Formula & Symmetry & Method & Mean ε$_{∞}$ \\
\hline
La$_{3}$AsO$_{6}$ & Cmc2$_{1}$, #36 & r²SCAN & 4.03 \\